Calculated properties

1. tetragonal FeLuNO (space group P4/mmm): PBEsol elastic stiffness constant C12 104.1 GPa, elastic stiffness constant C13 91.40 GPa, elastic stiffness constant C33 460.1 GPa, elastic stiffness constant C44 97.00 GPa, maximum atom-resolved spin moment 3.284 μB, ν_VRH 0.246